DFT results

At the evGW0@r2SCAN level, InZnI₃ (indium zinc iodide) (#12) shows a strong optical absorption onset E_onset at 10 μm⁻¹ of 4.837 eV, a reflectance R at λ = 589 nm of 13.48 %, a refractive index n (λ = 589 nm) of 2.160, an extinction coefficient k at 589 nm of 0.000, a refractive index n (λ = 193 nm) of 2.671 and an extinction coefficient k at 193 nm of 1.883.

According to DFT-r2SCAN, WCr3 (Fm-3m) (remark: doubtful: a missing or small moment may come from starting with too little spin, or none) has a D(E) averaged from about 0.4 eV below to about 0.4 eV above EF of 0.698 states/eV per atom.

At the r2SCAN+rVV10 level, Cs₂YScTe₄ (cesium yttrium scandium telluride) (#10) shows an a-axis hole effective mass of 0.35 mₑ, an effective mass of holes in the b direction of 0.36 mₑ and a hole effective mass perpendicular to the ab plane of 2.9 mₑ.

At the DFT-r2SCAN level, the (112̄0) surface plane of RaCa₂As₂ (radium calcium arsenide) (#164) (4.9 Å thick layer) shows a surface formation energy of 0.66 J/m².